RaSi<sub>6</sub>ON<sub>8</sub> in Imm2 | r²SCAN | formation enthalpy -1.53 eV atom⁻¹
LaNi2Ir in R3m | r²SCAN | formation enthalpy -0.38 eV atom⁻¹
TiNiPt2AlGa in Pmm2, Pmm2 order with 50% unlike pairs | r2SCAN+rVV10 (remark: doubtful: it includes the strain energy of another functional's geometry) | formation enthalpy -0.70 eV atom⁻¹
TiV<sub>2</sub>BC<sub>2</sub> in Cmcm | r²SCAN | formation enthalpy -0.77 eV atom⁻¹
TlTbSe<sub>2</sub> in R-3m | r2SCAN+rVV10 | formation enthalpy -1.61 eV atom⁻¹
K2Au2SnS4 in P-1 | r2SCANh | formation enthalpy -0.82 eV atom⁻¹
Hg3S2Se in R3m | PET-OMat-S (machine-learned potential) | formation enthalpy -0.14 eV atom⁻¹
wurtzite CdS in P63mc | SCAN | formation enthalpy -0.79 eV atom⁻¹; vs lab value: formation enthalpy -161.9 kJ/mol (single crystal, 298 K)
ordered MgSiP<sub>0.5</sub>As<sub>1.5</sub> in C2 | r²SCAN | formation enthalpy -0.45 eV atom⁻¹
GeSb2Se4 in R3m | r2SCAN+rVV10 | formation enthalpy -0.23 eV atom⁻¹
TiFeBe<sub>4</sub> in F-43m | r²SCAN | formation enthalpy -0.30 eV atom⁻¹
PbGe7SeTe7 in Cm | r²SCAN | formation enthalpy -0.09 eV atom⁻¹